[r2SCAN+rVV10] H4 N1 O8 V3 (P2₁/m): volume of the unit cell (32 atoms) = 321.9 Å³, volume per atom = 10.06 Å³
[LDA] Cu1 Nb1 (P4/mmm): unit cell volume (2 atoms) = 28.10 Å³, volume per atom = 14.05 Å³
[PBE] Ni3Sn (Pmmn): cell volume (8 atoms) = 104.1 Å³
[PBEsol] Zr2GeSiO8 (I-4): cell volume (24 atoms) = 241.7 Å³
[LDA] SrFe2As2 (Fmmm): unit cell volume = 338.1 Å³, number of atoms in the cell = 20, volume per atom = 16.90 Å³
[r2SCAN] Au4In3Sn3Sb2 (R3m): conventional cell volume (hexagonal axes) = 903.0 Å³, number of atoms in the cell = 36
[SevenNet-0 (machine-learned potential)] Ag1 Cu1 Sn2 (P3̄m1): volume of the conventional unit cell = 258.5 Å³, number of formula units Z = 3, volume per atom = 21.54 Å³
[SevenNet-l3i5 (machine-learned potential)] F9 Lu2 Y1 (P3̄m1): volume of the unit cell (12 atoms) = 171.2 Å³, volume per atom = 14.27 Å³
[PBE] cubic zirconium oxide sulfide: unit-cell volume = 189.5 Å³, number of atoms in the cell = 12, volume per atom = 15.79 Å³
[r2SCAN] sodium metaniobate (NaNbO₃) (Cmcm): unit cell volume = 235.2 Å³, number of formula units Z = 4
[r2SCAN] As2 La1 Ni1 Ru1 (P4/nmm): unit cell volume = 176.1 Å³, number of formula units Z = 2, volume per atom = 17.61 Å³
[PBE] Hf1 V1 W1 (Imma): volume of the conventional unit cell (12 atoms) = 207.7 Å³
[r2SCAN+rVV10] Pb1 Pt2 Sn1 Ti2 (P4̄m2): conventional cell volume = 120.4 Å³, number of formula units Z = 1
[r2SCAN] Cu1 Hf1 Ir1 Mg1 (F4̄3m): cell volume = 255.7 Å³, number of atoms in the cell = 16
[SevenNet-l3i5 (machine-learned potential)] Co2 Cu3 (R3̄m): unit cell volume (hexagonal axes, Z = 3) = 172.7 Å³, volume per atom = 11.51 Å³
[PBEsol] Ge1 La2 Li2 Mg2 Si3 (C2): unit-cell volume = 406.3 Å³, number of atoms in the cell = 20, volume per atom = 20.31 Å³